DFT results

MgNi₄O₅(O₂)₂ [P2/c] / r²SCAN / atomic volume: 12.2 Å3/atom
PbGe₉ [I4̄m2] / optPBE-vdW / average DOS within approximately ±0.2 eV of the Fermi level: 0.081 states/eV per atom
In₀.₅₆₂₅Ga₀.₄₃₇₅As₀.₃₁₂₅P₀.₆₈₇₅/InP (substrate: InP(001)) / HSE06 with spin–orbit coupling / conduction band offset of InP with respect to In₀.₅₆₂₅Ga₀.₄₃₇₅As₀.₃₁₂₅P₀.₆₈₇₅: 0.005 eV / valence band offset of In₀.₅₆₂₅Ga₀.₄₃₇₅As₀.₃₁₂₅P₀.₆₈₇₅ with respect to InP: 0.253 eV / calculated band gap of In₀.₅₆₂₅Ga₀.₄₃₇₅As₀.₃₁₂₅P₀.₆₈₇₅: 1.126 eV / calculated band gap of InP: 1.384 eV
Rb₅Pu₃O₁₂ [P6̄2m] / r2SCAN+U / magnetization M: 0.25 μB/atom
film of a-Ti₀.₈Hf₀.₂O₁.₂₂N₀.₅₂ on GaN / r2SCAN with hybrid band edges (remark: a learned potential made the glass) / valence band offset of GaN with respect to Ti₀.₈Hf₀.₂O₁.₂₂N₀.₅₂: 0.033 eV
ZnS (zinc sulfide) [P3m1], Zn_S, site 1b at 1/3 2/3 0.84 / r2SCAN with HSE06 band edges / emission FWHM at 300 K for hole capture in charge state +1: 0.42 eV
chalcopyrite magnesium germanium phosphide, at 300 K / r²SCAN / 50% thermal conductivity accumulation frequency: 60 1/cm / 90% thermal conductivity accumulation frequency: 145 1/cm
RhZn₂Ga [P6₃/mmc], (0001) slab, 15.8 Å film / HSE06 / average DOS within approximately ±0.2 eV of the Fermi level: 0.406 states/eV per atom
hexagonal GaTe [P63/mmc], N on Te's site / r2SCAN+rVV10 with HSE06 band edges / (−/0) CTL above the VBM: 0.04 eV / (−/0) CTL below the CBM: 0.86 eV
Pt₄Cu₇ [P1] / r²SCAN / calculated VBM–CBM gap: 0.00 eV
C14 Ti₂Ni₃Si / r²SCAN / n(Ti 3d) per atom summed over filled states: 2.9 / occupied Ti 3d band centre relative to E_F: -1.99 eV / n(Ni 3d) per atom summed over filled states: 8.8 / occupied Ni 3d band centre relative to E_F: -2.60 eV / n(Si 3p) per atom summed over filled states: 3.3 / occupied Si 3p band centre relative to E_F: -4.29 eV
TiGeMoS₄ [P3m1] / r2SCAN+rVV10 (remark: the magnetic order is undecided) / highest magnetic moment on any atom: 0.41 Bohr magnetons / spontaneous magnetization: 0.06 T / absolute value of the spin polarization at E_F: 70 % / energy gain of the FM state over the most stable alternative spin configuration: 0.0 meV per magnetic atom
alpha-silicon nitride, Y_Si, site 6c at 0.08 0.51 0 / r2SCAN with HSE06 band edges / number of unpaired spins in charge state +3: 0.00 / number of unpaired spins in charge state +2: 1 / number of unpaired spins in charge state 0: 1 / number of unpaired spins in charge state -1: 0.00
YAlIrO₆ [P3̄1c], at 300 K / r²SCAN / phononic part of the thermal conductivity: 8.8 W/(m·K) / isotopically pure lattice thermal conductivity: 8.8 W/(m·K) / phonon thermal conductivity for a grain size of 100 nm: 5.6 W/(m·K) / phonon thermal diffusivity: 3.4 mm²/s / ρc_v: 2.56 MJ/(m³ K) / specific-heat-weighted anharmonic phonon linewidth in percent of frequency: 1.2
LaV4Fe8 [I4/mmm] / r2SCAN with spin–orbit coupling / local orbital moment on V for spin quantisation along the c axis: -0.032 Bohr magnetons / orbital moment μ_L of V for spins parallel to the a axis: -0.029 Bohr magnetons
HfTiO₄ (hafnium titanate) [I4₁md], +2.4% uniaxial strain along [001] / HSE06+BSE / E_B of the lowest-lying direct exciton: 0.572 eV / spectral position of the lowest-energy bright exciton: 3.503 eV / refractive index at 589 nm including excitonic effects: 2.404 [expt.: HfTiO4 (orthorhombic, Pbcn): refractive index = 2.2 (film, at 550 nm, annealed, XPS Hf:Ti 0.38:0.62)]